First-principles data

Task: estimate the r2SCAN result for CsSbSe₂ [Cm].
Answer: unit cell volume 314.6 Å³ and number of formula units Z 2

Q: What does PBEsol give for PtTiSi [Pnma]?
A: The cell volume V (12 atoms) is 174.5 Å³.

Q: What does HSE06 give for Pd₃Mg₂Ca [P4/mmm]?
A: The cell volume (6 atoms) is 107.0 Å³.

Task: estimate the PBEsol result for FeV₂ [I4/mmm].
Answer: cell volume (Z = 2) 70.97 Å³ and volume per atom 11.83 Å³

Task: estimate the MACE-MPA-0 (machine-learned potential) result for WNb₂Zr₃N₆ [P3m1].
Answer: cell volume V (Z = 1) 136.8 Å³

Task: estimate the PET-OMat-S (machine-learned potential) result for NiPt₄Fe₄Mn [P4mm].
Answer: unit cell volume (Z = 1) 136.5 Å³

Task: estimate the r2SCAN+U result for NiAgCl₄ [P1].
Answer: unit-cell volume (Z = 3) 414.2 Å³

Q: What does HSE06 give for Al₂In₂N₃As [Pm]?
A: The conventional cell volume (Z = 1) is 121.8 Å³ and the volume per atom is 15.23 Å³.

Q: What does PBEsol give for BaMn2As2 [I4/mmm]?
A: The cell volume V (Z = 2) is 209.4 Å³.

Q: What does rVV10 give for C₂₃H₂₅NO₄ [P1̄] (remark: doubtful: the cell isn't fully relaxed)?
A: The unit cell volume (Z = 2) is 976.5 Å³.

Q: What does PBEsol give for HgSbSe2I [C2/m]?
A: The cell volume V is 575.7 Å³, the number of formula units Z is 4 and the volume per atom is 28.79 Å³.

Task: estimate the PET-OMAD-S (machine-learned potential) result for MoW₄Ta₃ [P4/mmm].
Answer: volume of the conventional unit cell (Z = 1) 130.2 Å³

Task: estimate the r2SCAN+rVV10+SOC result for MgPbSeTe [R3m].
Answer: unit cell volume (hexagonal axes) 386.4 Å³, number of formula units Z 3 and volume per atom 32.20 Å³

Q: What does PBEsol give for SrPdAg4 [P-6m2]?
A: The cell volume V (6 atoms) is 120.9 Å³.

Q: What does r2SCAN give for lanthanum(III) iodide (LaI₃) [Fm3̄m]?
A: The cell volume (16 atoms) is 558.8 Å³.

Task: estimate the PBEsol result for Mo2IrCo2Pt3 [Pmm2].
Answer: unit cell volume 110.9 Å³ and number of formula units Z 1

Q: What does r2SCAN give for Pb₅Si₈C [R3m]?
A: The unit cell volume (hexagonal axes) is 965.6 Å³ and the number of atoms in the cell is 42.

Q: What does HSE12s give for BaTeSe₂ [P4mm]?
A: The unit-cell volume is 126.3 Å³ and the number of atoms in the cell is 4.

Q: What does PET-OMAD-S (machine-learned potential) give for Bi₃Hf₄Sc₄As [I4mm]?
A: The cell volume V (24 atoms) is 537.9 Å³.

Q: What does r2SCAN give for Zr4NiGe [I422]?
A: The unit cell volume (12 atoms) is 231.1 Å³.

Q: What does HSE06 give for 4H-carborundum [P6₃mc]?
A: The unit-cell volume (Z = 4) is 82.09 Å³.

Task: estimate the HSE06 result for AlNdSi₂ [P3̄m1].
Answer: unit cell volume 164.3 Å³, number of formula units Z 2 and volume per atom 20.54 Å³

Q: What does r2SCAN+U+rVV10 give for VHg₃O₂F₆ [C2/m]?
A: The volume of the conventional unit cell (24 atoms) is 363.4 Å³ and the volume per atom is 15.14 Å³.

Task: estimate the TM result for RbCO3 [R-3c].
Answer: unit cell volume (hexagonal axes, Z = 6) 588.9 Å³ and volume per atom 19.63 Å³

Task: estimate the r2SCAN+SOC result for BiAg₃Te₄ [I4/mmm].
Answer: cell volume (16 atoms) 438.2 Å³ and volume per atom 27.39 Å³

Task: estimate the MACE-MPA-0 (machine-learned potential) result for BiTi₂Sc₂Sb [I4mm].
Answer: unit cell volume 258.0 Å³, number of formula units Z 2 and volume per atom 21.50 Å³

Q: What does r2SCAN give for V₂BaSb₂ [P4/mbm]?
A: The unit cell volume (10 atoms) is 265.1 Å³.

Task: estimate the r2SCAN result for sodium hexafluorohafnate(IV) (Na₂HfF₆) [P2₁/c].
Answer: volume of the conventional unit cell 470.5 Å³ and number of atoms in the cell 36

Q: What does PBE give for PbMgO₂ [P4/nmm]?
A: The unit-cell volume is 123.6 Å³ and the number of formula units Z is 2.

Q: What does r2SCAN+rVV10 give for Ta₂InS₄ [P3m1]?
A: The cell volume (7 atoms) is 141.5 Å³.

Q: What does PBE give for CdPb₄S₄Se [Cm]?
A: The unit cell volume is 534.7 Å³, the number of formula units Z is 2 and the volume per atom is 26.74 Å³.

Q: What does rev-vdW-DF2 give for NaAsSe2 [Cc]?
A: The unit cell volume (Z = 4) is 415.5 Å³ and the volume per atom is 25.97 Å³.